CaSn₄Te₅ [No. 71]
functional: r2SCAN+rVV10
vibrational entropy (50 K): 101 J/(mol K)
vibrational entropy (100 K): 233 J/(mol K)
vibrational entropy (200 K): 393 J/(mol K)
vibrational entropy (298 K): 490 J/(mol K)
vibrational entropy (600 K): 663 J/(mol K)
vibrational entropy (1000 K): 790 J/(mol K)

Ba₂In₂O₅ [No. 12]
functional: DFT-r2SCAN
vibrational entropy (50 K): 27.9 J/(mol K)
vibrational entropy (100 K): 82.8 J/(mol K)
vibrational entropy (200 K): 179.1 J/(mol K)
vibrational entropy (298 K): 251.1 J/(mol K)
vibrational entropy (600 K): 395.1 J/(mol K)
vibrational entropy (1000 K): 506.7 J/(mol K)

Cs₂MoBrCl₅ [No. 107]
functional: r2SCAN+U+rVV10
vibrational entropy (50 K): 71.1 J/(mol K)
vibrational entropy (100 K): 162.9 J/(mol K)
vibrational entropy (200 K): 289.8 J/(mol K)
vibrational entropy (298 K): 373.5 J/(mol K)
vibrational entropy (600 K): 525.6 J/(mol K)
vibrational entropy (1000 K): 639.9 J/(mol K)

K₂CaMgSb₂ [No. 115]
functional: r2SCAN+rVV10
vibrational entropy (50 K): 38.4 J/(mol K)
vibrational entropy (100 K): 101.4 J/(mol K)
vibrational entropy (200 K): 189.6 J/(mol K)
vibrational entropy (298 K): 246.0 J/(mol K)
vibrational entropy (600 K): 348.6 J/(mol K)
vibrational entropy (1000 K): 424.8 J/(mol K)

YRhTe [No. 216]
functional: DFT-r2SCAN
vibrational entropy (50 K): 11.4 J/(mol K)
vibrational entropy (100 K): 40.2 J/(mol K)
vibrational entropy (200 K): 83.7 J/(mol K)
vibrational entropy (298 K): 111.9 J/(mol K)
vibrational entropy (600 K): 163.2 J/(mol K)
vibrational entropy (1000 K): 201.0 J/(mol K)

CuSnIrS₄ [No. 74]
functional: DFT-r2SCAN
vibrational entropy (50 K): 16.8 J/(mol K)
vibrational entropy (100 K): 56.0 J/(mol K)
vibrational entropy (200 K): 133.7 J/(mol K)
vibrational entropy (298 K): 191.8 J/(mol K)
vibrational entropy (600 K): 306.6 J/(mol K)
vibrational entropy (1000 K): 394.1 J/(mol K)

half-Heusler ScRhTe
functional: DFT-r2SCAN
vibrational entropy (50 K): 8.1 J/(mol K)
vibrational entropy (100 K): 31.5 J/(mol K)
vibrational entropy (200 K): 71.7 J/(mol K)
vibrational entropy (298 K): 99.0 J/(mol K)
vibrational entropy (600 K): 149.7 J/(mol K)
vibrational entropy (1000 K): 187.5 J/(mol K)

CsNdZnTe3 [Cmcm]
functional: r2SCAN+rVV10
vibrational entropy (50 K): 61.2 J/(mol K)
vibrational entropy (100 K): 136.8 J/(mol K)
vibrational entropy (200 K): 231.0 J/(mol K)
vibrational entropy (298 K): 289.2 J/(mol K)
vibrational entropy (600 K): 392.4 J/(mol K)
vibrational entropy (1000 K): 468.6 J/(mol K)

SiTe₂ [No. 14]
functional: r2SCAN+rVV10
vibrational entropy (50 K): 25.8 J/(mol K)
vibrational entropy (100 K): 53.7 J/(mol K)
vibrational entropy (200 K): 92.7 J/(mol K)
vibrational entropy (298 K): 119.1 J/(mol K)
vibrational entropy (600 K): 168.9 J/(mol K)
vibrational entropy (1000 K): 206.7 J/(mol K)

Ba₅Se₄S [No. 71]
functional: r2SCAN+rVV10
vibrational entropy (50 K): 71 J/(mol K)
vibrational entropy (100 K): 189 J/(mol K)
vibrational entropy (200 K): 344 J/(mol K)
vibrational entropy (298 K): 440 J/(mol K)
vibrational entropy (600 K): 612 J/(mol K)
vibrational entropy (1000 K): 739 J/(mol K)

Mn₁₅O₂₀Br₆ [No. 225]
functional: r2SCAN+U
vibrational entropy (50 K): 57 J/(mol K)
vibrational entropy (100 K): 226 J/(mol K)
vibrational entropy (200 K): 566 J/(mol K)
vibrational entropy (298 K): 857 J/(mol K)
vibrational entropy (600 K): 1476 J/(mol K)
vibrational entropy (1000 K): 1976 J/(mol K)

HfH₂S [No. 160]
functional: DFT-r2SCAN
vibrational entropy (50 K): 4.0 J/(mol K)
vibrational entropy (100 K): 15.6 J/(mol K)
vibrational entropy (200 K): 39.2 J/(mol K)
vibrational entropy (298 K): 58.0 J/(mol K)
vibrational entropy (600 K): 104.0 J/(mol K)
vibrational entropy (1000 K): 146.8 J/(mol K)